Calculated properties

IrRuHfY (I4/mmm, no. 139)
functional: PBEsol+DMFT
electronic specific-heat coefficient γ: 4.000 mJ/(mol K²)

Al3Co4Ge (P4/mmm, no. 123), at 10 GPa
functional: PBEsol+DMFT
electronic specific-heat coefficient γ: 19.760 mJ/(mol K²)

La4PdPt3Si4 (P1), P1 order
functional: PBEsol+DMFT
electronic specific-heat coefficient γ: 21.31 mJ/(mol K²)

PdPtSe4 (C2/m, no. 12)
functional: PBEsol+DMFT
electronic specific-heat coefficient γ: 5.508 mJ/(mol K²)